According to PET-OMAD-S (machine-learned potential), TiAlHf2C4 [Pmmm, No. 47] has a cell volume of 89.83 Å³ and a number of formula units Z of 1. At the DFT-r2SCAN level, IrRhLaSb2 [P4/nmm, No. 129] shows a cell volume (10 atoms) of 219.3 Å³. At the DFT-PBEsol level, RuSi2 [Fm-3m] shows a cell volume of 178.3 Å³, a number of formula units Z of 4 and a volume per atom of 14.86 Å³. According to DFT-r2SCAN, ordered Mn2Ga0.5Al0.5 [Cmmm, No. 65] has a cell volume of 136.0 Å³ and a number of atoms in the cell of 12. According to DFT-r2SCAN, NaGe5 [P-421m, No. 113] has a cell volume (Z = 2) of 247.7 Å³. At the DFT (LDA) level, Cd7S2Te5 [R3m] shows a cell volume (hexagonal axes) of 1293 Å³, a number of atoms in the cell of 42 and a volume per atom of 30.78 Å³. According to DFT-r2SCAN, Y2Zn3P4 [P63/mmc] has a cell volume (Z = 2) of 360.9 Å³ and a volume per atom of 20.05 Å³. At the DFT-r2SCAN level, TiIn2C [P4/nmm] shows a cell volume (8 atoms) of 147.9 Å³. According to DFT-r2SCAN, Ga4Ni2LuEr [Amm2, No. 38] has a cell volume (Z = 2) of 263.7 Å³ and a volume per atom of 16.48 Å³. According to DFT-r2SCAN, MnLi2P2 [P-3m1, No. 164] has a cell volume (5 atoms) of 75.15 Å³ and a volume per atom of 15.03 Å³. According to DFT-r2SCAN, Er2Rb3SbS6 [C2/m, No. 12] has a cell volume (Z = 2) of 648.5 Å³. At the SevenNet-0 (machine-learned potential) level, LuNbS4 [C2/c] shows a cell volume (Z = 4) of 512.1 Å³.